With r²SCAN, we obtain for orthorhombic Sc₃Cu₂Ga₂ [Immm] a mean Bader basin volume (Sc) of 12.2 Å³, a mean Bader basin volume (Cu) of 18.5 Å³ and a mean Bader basin volume (Ga) of 25.1 Å³.

Calculations on hexagonal NpGa₂ [P6/mmm] with r²SCAN yield a mean Bader basin volume (Np) of 23.6 Å³ and a mean Bader basin volume (Ga) of 20.8 Å³.

With r²SCAN, we obtain for SrYPt2P2 [P-3m1] a mean Bader basin volume (Sr) of 18.1 Å³, a mean Bader basin volume (Y) of 14.3 Å³, a mean Bader basin volume (Pt) of 24.6 Å³ and a mean Bader basin volume (P) of 20.6 Å³.

Calculations on monoclinic LaAg₃P₂S₈ [C2/c] with r²SCAN yield a mean Bader basin volume (Ag) of 20.4 Å³, a mean Bader basin volume (La) of 20.7 Å³, a mean Bader basin volume (P) of 10.2 Å³ and a mean Bader basin volume (S) of 27.7 Å³.

With r²SCAN, we obtain for orthorhombic Mg₃Ag₄Al₄ [Immm] a mean Bader basin volume (Mg) of 7.5 Å³, a mean Bader basin volume (Ag) of 33.7 Å³ and a mean Bader basin volume (Al) of 12.8 Å³.

With r2SCAN+rVV10, we obtain for hexagonal Ca₆NiAs₂ [P6̄2m] a mean Bader basin volume (Ca) of 16.4 Å³, a mean Bader basin volume (Ni) of 50.3 Å³ and a mean Bader basin volume (As) of 43.6 Å³.

With r²SCAN, we obtain for AgSnF6 [P-1] a mean Bader basin volume (Ag) of 15.2 Å³, a mean Bader basin volume (Sn) of 9.3 Å³ and a mean Bader basin volume (F) of 15.3 Å³.

Calculations on trigonal Cs₃Li₂UCl₉ [P3̄m1] with r2SCAN+U yield a mean Bader basin volume (Cs) of 38.5 Å³, a mean Bader basin volume (Li) of 3.9 Å³, a mean Bader basin volume (U) of 18.7 Å³ and a mean Bader basin volume (Cl) of 34.3 Å³.